Computed values

When GaS (P-6m2) (at 600 K) is calculated with r2SCAN+rVV10, the phonon frequency below which 50% of the heat is carried for a grain size of 100 nm is 84 cm^-1 and the phonon frequency below which 90% of the heat is carried for a grain size of 100 nm is 140 cm^-1.
When Na2Se2O7 (P-1, no. 2) (temperature: 300 K) is calculated with r2SCAN, the phonon frequency below which 50% of the heat is carried for a grain size of 100 nm is 43 cm^-1 and the phonon frequency below which 90% of the heat is carried for a grain size of 100 nm is 349 cm^-1.
When InSnSe (P-3m1, no. 164) (temperature: 600 K) is calculated with r2SCAN+rVV10, the phonon frequency below which 50% of the heat is carried for a grain size of 100 nm is 43 cm^-1 and the phonon frequency below which 90% of the heat is carried for a grain size of 100 nm is 71 cm^-1.
We ran r2SCAN+rVV10 on MnIn2Se2S2 (C2, no. 5) (temperature: 300 K) and found that its phonon frequency below which 50% of the heat is carried for a grain size of 100 nm is 40 cm^-1 and its phonon frequency below which 90% of the heat is carried for a grain size of 100 nm is 79 cm^-1.
We ran r2SCAN+rVV10 on WMoSeS3 (P3m1, no. 156) (temperature: 600 K) and found that its phonon frequency below which 50% of the heat is carried for a grain size of 100 nm is 109 cm^-1 and its phonon frequency below which 90% of the heat is carried for a grain size of 100 nm is 158 cm^-1.
We ran r2SCAN on Sc5Ge4 (Pnma, no. 62) (temperature: 300 K) and found that its phonon frequency below which 50% of the heat is carried for a grain size of 100 nm is 64 cm^-1 and its phonon frequency below which 90% of the heat is carried for a grain size of 100 nm is 150 cm^-1.
When 24R-SiC (R3m, no. 160) (temperature: 600 K) is calculated with r2SCAN, the phonon frequency below which 50% of the heat is carried for a grain size of 100 nm is 295 cm^-1 and the phonon frequency below which 90% of the heat is carried for a grain size of 100 nm is 473 cm^-1.
When LuTiO3 perovskite (temperature: 300 K) is calculated with r2SCAN+U, the phonon frequency below which 50% of the heat is carried for a grain size of 100 nm is 77 cm^-1 and the phonon frequency below which 90% of the heat is carried for a grain size of 100 nm is 359 cm^-1.
When AgInGeTe4 (I-4, no. 82) (temperature: 600 K) is calculated with r2SCAN+rVV10, the phonon frequency below which 50% of the heat is carried for a grain size of 100 nm is 29 cm^-1 and the phonon frequency below which 90% of the heat is carried for a grain size of 100 nm is 51 cm^-1.
When HfPN3 (C2/c, no. 15) (temperature: 300 K) is calculated with r2SCAN, the phonon frequency below which 50% of the heat is carried for a grain size of 100 nm is 112 cm^-1 and the phonon frequency below which 90% of the heat is carried for a grain size of 100 nm is 412 cm^-1.
When sodalite (Na4Al3Si3O12Cl) (temperature: 300 K) is calculated with r2SCAN, the phonon frequency below which 50% of the heat is carried for a grain size of 100 nm is 62 cm^-1 and the phonon frequency below which 90% of the heat is carried for a grain size of 100 nm is 299 cm^-1.
We ran r2SCAN on Cu2Cr3TiS8 (R-3m, no. 166) (temperature: 600 K) and found that its phonon frequency below which 50% of the heat is carried for a grain size of 100 nm is 60 cm^-1 and its phonon frequency below which 90% of the heat is carried for a grain size of 100 nm is 152 cm^-1.
We ran r2SCAN+rVV10 on CrSeS (P63mc, no. 186) (temperature: 600 K) and found that its phonon frequency below which 50% of the heat is carried for a grain size of 100 nm is 82 cm^-1 and its phonon frequency below which 90% of the heat is carried for a grain size of 100 nm is 138 cm^-1.
When SrV3O7 (Pnma, no. 62) (temperature: 600 K) is calculated with r2SCAN+U, the phonon frequency below which 50% of the heat is carried for a grain size of 100 nm is 90 cm^-1 and the phonon frequency below which 90% of the heat is carried for a grain size of 100 nm is 571 cm^-1.
We ran r2SCAN on 2H-AgGaO2 (temperature: 600 K) and found that its phonon frequency below which 50% of the heat is carried for a grain size of 100 nm is 116 cm^-1 and its phonon frequency below which 90% of the heat is carried for a grain size of 100 nm is 286 cm^-1.
We ran r2SCAN on YBiMg2O6 (R3, no. 146) (temperature: 300 K) and found that its phonon frequency below which 50% of the heat is carried for a grain size of 100 nm is 79 cm^-1 and its phonon frequency below which 90% of the heat is carried for a grain size of 100 nm is 157 cm^-1.
When Rb2MnCl6 (Fm-3m) (at 300 K) is calculated with r2SCAN+U+rVV10, the phonon frequency below which 50% of the heat is carried for a grain size of 100 nm is 41 cm^-1 and the phonon frequency below which 90% of the heat is carried for a grain size of 100 nm is 80 cm^-1.
We ran r2SCAN on IrF3 (R-3c, no. 167) (temperature: 300 K) and found that its phonon frequency below which 50% of the heat is carried for a grain size of 100 nm is 83 cm^-1 and its phonon frequency below which 90% of the heat is carried for a grain size of 100 nm is 152 cm^-1.
We ran r2SCAN on La2ZnO4 (Pnma) (at 600 K) and found that its phonon frequency below which 50% of the heat is carried for a grain size of 100 nm is 50 cm^-1 and its phonon frequency below which 90% of the heat is carried for a grain size of 100 nm is 167 cm^-1.
When orthorhombic CaBi2Ta2O9 (temperature: 300 K) is calculated with r2SCAN, the phonon frequency below which 50% of the heat is carried for a grain size of 100 nm is 111 cm^-1 and the phonon frequency below which 90% of the heat is carried for a grain size of 100 nm is 440 cm^-1.
We ran r2SCAN+rVV10 on Cu2CrSe4 (I-42m, no. 121) (temperature: 600 K) and found that its phonon frequency below which 50% of the heat is carried for a grain size of 100 nm is 47 cm^-1 and its phonon frequency below which 90% of the heat is carried for a grain size of 100 nm is 116 cm^-1.
When AlSnO3 (P-31m, no. 162) (temperature: 600 K) is calculated with r2SCAN, the phonon frequency below which 50% of the heat is carried for a grain size of 100 nm is 84 cm^-1 and the phonon frequency below which 90% of the heat is carried for a grain size of 100 nm is 330 cm^-1.
We ran r2SCAN on La2HfSe5 (Pnma, no. 62) (temperature: 600 K) and found that its phonon frequency below which 50% of the heat is carried for a grain size of 100 nm is 41 cm^-1 and its phonon frequency below which 90% of the heat is carried for a grain size of 100 nm is 119 cm^-1.
We ran r2SCAN on PbSb2O6-type SrSb2O6 (temperature: 300 K) and found that its phonon frequency below which 50% of the heat is carried for a grain size of 100 nm is 88 cm^-1 and its phonon frequency below which 90% of the heat is carried for a grain size of 100 nm is 299 cm^-1.